compound & symmetry & observed & functional & result \\
\hline
Tl2Ni2NpS4 & C2/m & - & r²SCAN & hole effective mass at 19 degrees from the crystallographic c direction 1.7 m_e; hole eff. mass (b direction) 2.5 m_e; hole effective mass at 19° from the normal to the bc plane 5.4 m_e \\
Sr2CdRhO6 & P21/c & - & r²SCAN & mh* (5° from c*) 5.0 m_e; hole effective mass mh* at 5° from [100] 8.6 m_e; hole eff. mass (b direction) 20 m_e \\
C₁₂H₁₆N₂O₅ & P1̄, no. 2 & - & r2SCAN+rVV10 & hole effective mass mh* at 5° to the [11̄0] axis 11 m_e \\
Bi₂CeLi₃ & P3̄m1, no. 164 & - & r²SCAN & mh (∥ ab) 1.5 m_e; hole mass parallel to the c-axis 0.27 m_e \\
Co₂S₃O₁₂ & R3̄c, no. 167 & - & r2SCAN+U & mh (∥ ab) 1.7 m_e; hole mass parallel to the c-axis 20 m_e \\
Rb2Zn2AsP & P-6m2 & - & r2SCAN+rVV10 & mh (∥ ab) 0.29 m_e \\
Hg₂Mg₂CsAs₃ & P4̄m2, no. 115 & - & r2SCAN+rVV10 & mh (∥ ab) 0.83 m_e; hole mass parallel to the c-axis 4.6 m_e \\
Co₅Ca₆O₁₅ & C2, no. 5 & - & r2SCAN+U & mh* (15° from c*) 12 m_e; hole effective mass mh* at 15° from [100] 15 m_e \\
C5H12GaN & P21/c & - & r2SCAN+rVV10 & mh* (7° from c*) 0.93 m_e; hole effective mass mh* at 7° from [100] 3.2 m_e; hole eff. mass (b direction) 4.1 m_e \\
CrAg₂GdO₄ & P3̄m1, no. 164 & - & r2SCAN+U & mh (∥ ab) 1.3 m_e; hole mass parallel to the c-axis 1.8 m_e \\
MoMnS₄ & Cmm2, no. 35 & - & r2SCAN+rVV10 & hole eff. mass (b direction) 0.92 m_e; hole mass parallel to the c-axis 1.4 m_e; hole effective mass along [100] 1.5 m_e \\
Rb2CuAuF8 & Immm & - & r²SCAN & hole eff. mass (b direction) 4.6 m_e; hole effective mass along [100] 14 m_e \\
Pb2CdO2IBr & Cm & - & r2SCAN+rVV10 & hole effective mass at 9° from the normal to the bc plane 0.74 m_e; hole effective mass at 9 degrees from the crystallographic c direction 1.8 m_e; hole eff. mass (b direction) 2.1 m_e \\
Ag₂VO₈P₂ & P2₁/c, no. 14 & - & r2SCAN+U & hole effective mass at 2 degrees from the crystallographic c direction 2.9 m_e; hole effective mass at 2° from the normal to the bc plane 27 m_e \\
ZnS & P63mc & ZnS (wurtzite, P63mc): hole mass = 1.4 m_e (along c, A valence band); ZnS (α, P63mc): hole mass = 0.5 m_e (in the basal plane) & r²SCAN & mh (∥ ab) 1.1 m_e; hole mass parallel to the c-axis 1.6 m_e \\
SrPbTi2O6 & Amm2 & - & r²SCAN & hole mass parallel to the c-axis 0.49 m_e; hole eff. mass (b direction) 0.70 m_e; hole effective mass along [100] 1.4 m_e \\